First-principles data

| formula | space group | method | result |
|---|---|---|---|
| Ga1 Ge2 Mg1 Sr1 | I-4m2 | DFT (r2SCAN) | nearest neighbours (Ga–Ge) 2.71 Å; nearest neighbours (Mg–Ge) 2.71 Å; nearest neighbours (Sr–Ge) 3.35 Å |
| Ti2MnPt | P4/mmm | DFT (r2SCAN) | nearest neighbours (Ti–Mn) 2.59 Å; nearest neighbours (Ti–Pt) 2.71 Å |
| CaZrPd6 | P4/mmm | DFT (r2SCAN) | nearest neighbours (Pd–Pd) 2.79 Å; nearest neighbours (Zr–Pd) 2.79 Å; nearest neighbours (Ca–Pd) 2.86 Å |
| Cr2 N1 | Pbcn | DFT (r2SCAN) | nearest neighbours (Cr–N) 1.97 Å |
| Pb1 S1 | Pnma | r2SCAN+rVV10 | nearest neighbours (Pb–S) 2.73 Å |
| C16H12N2O8Zn | Fdd2 | r2SCAN+rVV10 | nearest neighbours (H–C) 1.08 Å; nearest neighbours (C–O) 1.23 Å; nearest neighbours (N–C) 1.35 Å; nearest neighbours (C–C) 1.38 Å; nearest neighbours (Zn–O) 1.95 Å |
| CoIr7 | Fm-3m | DFT (r2SCAN) | nearest neighbours (Co–Ir) 2.70 Å; nearest neighbours (Ir–Ir) 2.70 Å |
| Au5 Eu1 | P6/mmm | DFT (r2SCAN) | nearest neighbours (Au–Au) 2.80 Å; nearest neighbours (Eu–Au) 3.23 Å |
| Ca1 Ni2 Si2 | I4/mmm | DFT (r2SCAN) | nearest neighbours (Ni–Si) 2.29 Å; nearest neighbours (Ca–Si) 3.07 Å |
| Li1 O6 Os1 W1 | P4_2nm | DFT (r2SCAN) | nearest neighbours (W–O) 1.88 Å; nearest neighbours (Os–O) 1.92 Å; nearest neighbours (Li–O) 2.10 Å |
| Li3 Tl1 | Fm-3m | DFT (r2SCAN) | nearest neighbours (Li–Li) 2.88 Å; nearest neighbours (Li–Tl) 2.88 Å |
| Zr9Mo4Si | P63/mmc | DFT (r2SCAN) | nearest neighbours (Mo–Mo) 2.73 Å; nearest neighbours (Zr–Si) 2.73 Å; nearest neighbours (Zr–Mo) 2.92 Å |
| B2 Rh5 Y2 Zn1 | P4/mbm | DFT (r2SCAN) | nearest neighbours (Rh–B) 2.22 Å; nearest neighbours (Y–B) 2.68 Å; nearest neighbours (Rh–Zn) 2.70 Å |
| Sb3 Se7 Y10 | C2/m | r2SCAN+rVV10 | nearest neighbours (Y–Se) 2.87 Å; nearest neighbours (Y–Sb) 2.96 Å |
| SrLaAl | P63/mmc | DFT (r2SCAN) | nearest neighbours (La–Al) 3.22 Å; nearest neighbours (Sr–Sr) 3.64 Å |
| Cl5 Rb4 Tl1 | I4/m | r2SCAN+rVV10 | nearest neighbours (Tl–Cl) 3.22 Å; nearest neighbours (Rb–Cl) 3.24 Å |